Computed values

crystal & symmetry & method & result \\
\hline
BaSn$_{2}$Sb$_{2}$ & R$\bar{3}$m, rhombohedral & r2SCAN+rVV10 & avg. Bader charge (Ba) 1.26 e; avg. Bader charge (Sn) 0.33 e; avg. Bader charge (Sb) -0.95 e \\
PtHg & P4/mmm & r²SCAN & avg. Bader charge (Pt) -0.28 e; avg. Bader charge (Hg) 0.28 e \\
SrSn$_{5}$ & Immm, orthorhombic & r²SCAN & avg. Bader charge (Sr) 1.38 e; avg. Bader charge (Sn) -0.28 e \\
RbNaPuCl$_{6}$ & P$\bar{3}$1c, trigonal & r2SCAN+U & avg. Bader charge (Rb) 0.90 e; avg. Bader charge (Na) 0.89 e; avg. Bader charge (Pu) 2.32 e; avg. Bader charge (Cl) -0.68 e \\